DFT results

CaY₂Se₃ (space group P3̄m1) by DFT (r2SCAN) -> net moment 0.00 μB/formula unit
CaB2O4 (space group Pbcn) by DFT (r2SCAN) -> net moment 0.00 μB/formula unit
TlBa₂NbO₆ (space group Fm3̄m) by DFT (r2SCAN) -> net moment 0.00 μB/formula unit
TbSCl (space group P4/nmm) by hybrid DFT (HSE06) (remark: another spin order may be lower) -> net moment 6.0 μB/formula unit
NbP₂Se₇ (space group F222) by r2SCAN+rVV10 -> net moment 0.00 μB/formula unit
NiPt (space group R3̄m) by DFT (LDA) -> net moment 0.84 μB/formula unit
ScHf₄C₅ (space group I4/m) by DFT (r2SCAN) -> net moment 0.00 μB/formula unit
TiC₈ (space group P6/mmm) by DFT (r2SCAN) -> net moment 0.00 μB/formula unit
MoMn₂P₁₂ (space group C2/c) by hybrid DFT (HSE06) -> net moment 0.00 μB/formula unit
Ca₂MnMoO₆ (space group I4/m) by hybrid DFT (HSE06) (remark: doubtful; another spin order may be lower) -> net moment 1.34 μB/formula unit
BeSiO₃ (space group Ama2) by r2SCAN0 -> net moment 0.00 μB/formula unit
TiSnSi (space group P3̄m1) by DFT (r2SCAN) -> net moment 0.00 μB/formula unit
Mn3Ga2O8 (space group C2/m) by r2SCAN+U (remark: the magnetic order is undecided) -> net moment 11.00 μB/formula unit
TaCo (space group Pm3̄m) by PBEsol+SOC (remark: not the ground state) -> net moment 1.68 μB/formula unit
Sr₅Bi₂Te₂ (space group Cmcm) by r2SCAN+rVV10 -> net moment 0.00 μB/formula unit
L21 MnCo₂Si by DFT (r2SCAN) -> net moment 5.00 μB/formula unit
Pr₂Mn₄Co₁₃ (space group R3m) by DFT (r2SCAN) (remark: 4f moments left out) -> net moment 33.85 μB/formula unit
PbMoO₅ (space group C2/c) by r2SCAN+U -> net moment 0.00 μB/formula unit
AgBi₃ (space group Imm2) by r2SCAN+rVV10 -> net moment 0.00 μB/formula unit
Ca₃Ga₄As (space group R3̄m) by DFT (r2SCAN) -> net moment 0.00 μB/formula unit
Ag₂Al₂Te₃Se (space group C2) by HSEsol -> net moment 0.00 μB/formula unit
Ta2Cr2C3 (space group C2/m) by DFT (r2SCAN) -> net moment 0.00 μB/formula unit
VO(AsO₄) (space group P4/n) by r2SCAN+U -> net moment 0.00 μB/formula unit
K₂PtCl₄ (space group P4/mmm) by r2SCAN+rVV10 -> net moment 0.00 μB/formula unit